DFT results

Crystal  Symmetry  Theory  Result
RbBr  R3m, No. 160  PET-OMAD-S+D3(BJ) (machine-learned potential)  unit cell volume (hexagonal axes, Z = 6) 451.1 Å³
Pb2MnO2Cl2  C2/m  r2SCAN+U+rVV10  unit cell volume 286.3 Å³; number of formula units Z 2; volume per atom 20.45 Å³